With optB88-vdW, we obtain for Al2SeSCl2 (P-1) (remark: doubtful: it includes the strain energy of another functional's geometry) a formation energy per atom of -1.43 eV/atom.

Calculations on Ti6Fe5Co (Cmmm) with r2SCAN yield an EFG tensor eigenvalue Vzz for Co of 0.33 ×10²¹ V/m², a Co-site field-gradient asymmetry parameter of 0.43, a modulus of the cobalt nuclear quadrupole coupling e²Qq/h of 3.30 MHz and a frequency of the uppermost Co NQR line of 0.695 MHz.

With r2SCAN, we obtain for UGeSe (I4/mmm) an average Bader volume of U of 20.5 Å^3, an average Bader volume of Ge of 21.5 Å^3 and an average Bader volume of Se of 25.8 Å^3.

Calculations on electrons in AgHgPS4 (Pc) with HSE06+SOC yield a thermoelectric power (TEP) at 600 K with doping of 1e+18 per cubic centimetre of -438 μV K⁻¹, a thermoelectric power (TEP) at 600 K with doping of 1e+19 per cubic centimetre of -245 μV K⁻¹, a thermoelectric power (TEP) at 600 K with doping of 1e+20 per cubic centimetre of -94 μV K⁻¹ and a thermoelectric power (TEP) at 600 K with doping of 1e+21 per cubic centimetre of -59 μV K⁻¹.

With r²SCAN+rVV10, we obtain for Pa2Se4Br (Ima2) a Pa 6d partial density of states at the Fermi level per eV per Pa atom of 0.062, a Pa 5f partial density of states at the Fermi level per eV per Pa atom of 0.76, a Se 4p partial density of states at the Fermi level per eV per Se atom of 0.015 and a Br 4p partial density of states at the Fermi level per eV per Br atom of 0.016.

Calculations on Ag2MgGaS4 (I-4) with r2SCAN yield an average Bader volume of Ag of 21.6 Å^3, an average Bader volume of Mg of 6.4 Å^3, an average Bader volume of Ga of 12.5 Å^3 and an average Bader volume of S of 28.9 Å^3.

With r²SCAN with HSE06 band edges, we obtain for a substitutional Cl impurity at the S site in BaPt2S3 (P41212) (site 8b at 0.17 0.26 0.75) an unpaired-electron count n_unp at a net charge of +1 of 0.00, an unpaired-electron count n_unp at a net charge of 0 of 1 and an unpaired-electron count n_unp at a net charge of -1 of 0.00.

Calculations on Pd2Au2Zn3 (C2/m) with r2SCAN yield a stiffness matrix element C44 of 75.8 GPa, a stiffness matrix element C55 of 26.4 GPa, a stiffness matrix element C66 of 55.0 GPa, a stiffness matrix element C15 of -13.1 GPa, a stiffness matrix element C25 of -17.7 GPa and a stiffness matrix element C35 of 4.8 GPa.

Calculations on GdTbO2Br2 (P4mm) with r²SCAN+rVV10 (remark: 4f levels left out) yield a distance to the convex hull of 1 meV per atom, a ρ of 6.95 g/cm3 and a net moment μ_net not counting the terbium 4f electrons of 0.00 μB per formula unit.

Calculations on PdNiGe2Si2 (R-3m) with r2SCAN yield a formation energy per atom of -0.13 eV/atom.

With r²SCAN+rVV10, we obtain for Zr2In (C2/m) a D(E) averaged from about 0.2 eV below to about 0.2 eV above EF of 0.574 states/eV per atom.

With r²SCAN+rVV10, we obtain for Hf2PNSe (R3m) a formation energy per atom of -1.51 eV/atom.

With r2SCAN, we obtain for BaSm2PtO5 (P4/mbm) (at 300 K) a κL of 3.2 W/(m K), a lattice contribution to thermal conductivity in the isotopically pure limit of 3.2 W/(m K), a lattice thermal conductivity at a grain size of 100 nm of 2.6 W/(m K), a thermal diffusivity due to phonons of 1.3 mm²/s, a heat capacity at constant volume (Cv) of 2.38 MJ/(m³ K) and a heat-capacity-weighted anharmonic linewidth (% of frequency) of 2.9.

Calculations on LaGaSe2 (P21) (+2% biaxial strain in the (001) plane) with HSE06 yield a length of lattice vector a of 4.226 angstrom, a b of 7.044 angstrom, a cell length c of 7.214 angstrom, a ρ of 5.895 g/cm3, a nearest-neighbor distance averaged over all atoms of 2.696 angstrom and a min. Ga–1NN distance of 2.504 angstrom.

With r²SCAN+rVV10, we obtain for Bi2Sc2HfSnO12 (Cmm2) a formation energy per atom of -2.43 eV/atom.

With r2SCAN, we obtain for ScHfPd4Si2 (Amm2) an incompressibility of 169 GPa.

Calculations on Cu4TeSeS6 (P1) with PET-OMat-S (machine-learned potential) (remark: without LO-TO splitting) yield a highest Γ-point phonon frequency of 332 1/cm.

With r²SCAN+rVV10 with HSE06 band edges, we obtain for Fm-3m NbN(100) on P-3m1 Hf2N2S(0001) (remark: this method failed a lab check: a barrier's change between two metals on one substrate) a Schottky barrier Φn of 0.00648 eV and a Schottky barrier Φp of 1.74 eV.

With r²SCAN+rVV10 and r²SCAN, we obtain for silver aluminum telluride (Pmn21) a stiffness matrix element C44 of 21.5 GPa, a stiffness matrix element C55 of 19.7 GPa and a stiffness matrix element C66 of 9.3 GPa.

With r2SCAN, we obtain for Ca3Pt3In (Cmcm) a resistivity–mean free path product along the worst axis of 32.3 ×10⁻¹⁶ Ω m².

Calculations on SrCaZr2O6 (Cmmm) with r2SCAN yield a B/G of 1.64, a longitudinal sound velocity vL of 7.62 km/s, a transverse sound velocity of 4.42 km/s, an average acoustic velocity of 4.90 km/s, a T_Debye of 612 K and an amorphous limit of the lattice thermal conductivity of 1.6 W/(m K).

With r2SCAN, we obtain for Rb6AmO6 (R-3) a size of the spin moment per americium atom with spin-orbit interaction included of 3.08 μ_B, a size of the spin moment per oxygen atom with spin-orbit interaction included of 0.10 μ_B and a spin contribution to the total magnetic moment with SOC of 2.86 μB per formula unit.

Calculations on SrCuAgPbSSe3 (P1) with PBEsol (remark: doubtful: the gap is so narrow that the bands may be crossed or inverted) yield a computed minimum direct band gap of 0.358 eV.

Calculations on Li2BiIrO6 (R3) with r2SCAN yield a distance to the convex hull of 43 meV per atom, a cohesive energy of 4.24 eV/atom, a ρ of 7.80 g/cm3 and a ΔHf (incl. SOC) of -1.246 eV/atom.